| Formula | Symmetry | System | Method | Remark | Result | measured |
|---|---|---|---|---|---|---|
| wolframite indium tantalate | - | at the r2SCAN geometry | evGW0 | - | calculated direct band gap 6.16 eV | - |
| Mg2Pb | Fm-3m | - | LDA | - | ΔH_f -0.13 eV per atom | formation enthalpy = -52.72 kJ/mol |
| Mn2Lu | Cmcm | - | r2SCAN | - | mean Bader charge on lutetium atoms 1.30 e; mean Bader charge on manganese atoms -0.65 e | - |
| Sb8Se3 | R-3m | - | r²SCAN+D4 | - | calculated band gap 0.00 eV | - |
| CrAgCaF6 | P-31c | - | r²SCAN+U | - | energy above the hull (EAH) 50 meV per atom; mass per unit volume 3.99 g/cc | - |
| Al2Sr10ClF25 | Fd-3m | - | r2SCAN | - | bulk elastic modulus 75 GPa | - |
| Ag2VO6As | P-1 | - | r²SCAN shifted to the HSE06 gap | - | absorption threshold for vertical transitions at α = 1 μm⁻¹ 2.96 eV; calculated absorption onset energy minus bandgap 0.05 eV; absorption threshold for vertical transitions at α = 10 μm⁻¹ 3.59 eV; coefficient of direct absorption for 589 nm light 0.00 per μm; ideal PCE at 0.5 μm absorber thickness (direct transitions only) 4.8 % | - |
| Al2InAuBa | I4mm | - | r2SCAN | - | modulus of rigidity (G) 33.5 GPa; Young's modulus 84.8 GPa; Poisson's ratio (μ) 0.26; mass per unit volume 6.82 g/cc; bulk modulus under hydrostatic loading 60.0 GPa; A^U 0.57 | - |
| Hf4C | Pm-3m | - | PBEsol | - | lowest optical phonon frequency at Γ (imaginary shown as negative) 92.18 cm-1 | - |
| diamond-cubic Ge | Fd-3m | B on Ge's site next to C on Ge's site | HSE06 | - | binding energy ((B_Ge–C_Ge)[-1] formed from B_Ge[-1] + C_Ge[0], energy cost of separating the pair) -0.46 eV | - |
| Al2Fe4C | I41/amd | - | r2SCAN | the magnetic order is undecided | maximum magnetic moment on an individual atom 2.23 μ_B; J_s 0.29 T; unsigned degree of spin polarisation at E_F 22 %; energetic preference for ferromagnetism over the lowest-lying alternative ordering -44 meV per magnetic atom | - |
| antimony phosphate | Cmcm | - | r2SCAN | - | energy above the hull (EAH) 56 meV per atom; E_coh per atom 4.85 eV per atom; mass per unit volume 4.32 g/cc; formation energy per atom including spin-orbit coupling -1.961 eV per atom | SbPO4 (P21/m): density = 4.45 g/cm³ (X-ray density) |
| sulfur | P21/c | pressure: 4 GPa | AK13 | - | electron effective mass 1.37 m_0 | - |
| Y3As2Bi | P-3m1 | biaxially strained by +0.8% in the (0001) plane | PBEsol | - | lowest optical phonon frequency at Γ (imaginary shown as negative) 83.78 cm-1 | - |
| InCuY | Pmma | - | r2SCAN | - | abs. cross section per particle volume (small sphere in water, 400–700 nm) 17 μm²/μm³; abs. cross section per particle volume (small sphere in water, 700–1350 nm) 5.4 μm²/μm³ | - |
| Nb3Te4 | P63/m | (10-10) slab | the study of adsorption in HSE06+D4 (starting from r²SCAN's structures) | - | H adsorption energy (HSE06+D4) -1.19 eV | - |
| GeWTe3 | P-1 | - | r²SCAN+rVV10 | - | mass per unit volume 7.77 g/cc; energy relative to competing phases 18 meV per atom; E_coh per atom 4.07 eV per atom; total density of states (TDOS) at E_F 0.10 per eV per atom | - |
| Al2Fe | Fddd | at T = 600 K | r2SCAN | - | 50% thermal conductivity accumulation frequency 136 cm-1; 90% thermal conductivity accumulation frequency 304 cm-1 | - |
| Li3CuO3 | P42/mnm | electrons | HSE06 + SOC | - | thermoelectric power at 600 K and a carrier density of 1e+18 cm⁻³ -728 μV/K; thermoelectric power at 600 K and a carrier density of 1e+19 cm⁻³ -530 μV/K; thermoelectric power at 600 K and a carrier density of 1e+20 cm⁻³ -334 μV/K; thermoelectric power at 600 K and a carrier density of 1e+21 cm⁻³ -151 μV/K | - |
| Pd3CoTi2Ge3 | Amm2 | - | SOGGA | - | density of states N(E) averaged over approximately E_F ± 0.2 eV 0.826 states/eV per atom; DOS spin polarization near E_F 8.63 %; largest on-site spin moment 1.050 μ_B | - |
| Ce2Te4O11Cl2 | P-1 | - | HSE06 | - | calculated direct band gap 2.82 eV; calculated E_g^SOC 2.66 eV; calculated E_g^dir (with SOC) 2.68 eV | - |
| Rh6Ca2SrP6 | Immm | - | r2SCAN | - | interband contribution to ε_2 at 3 eV 11; interband contribution to ε_2 at 5 eV 6.1 | - |
| AlSc5N6 | Pmmm | - | HSE06 | - | mass per unit volume 4.288 g/cc; ⟨d_NN⟩ 2.185 Å; cell parameter a 3.120 Å; unit-cell edge length b 4.453 Å; c 9.358 Å; mean Al-site bond distance (CN = 6) 2.158 Å | - |
| PbK4F6 | R-3c | - | r2SCAN | - | ΔH_f -2.77 eV per atom | - |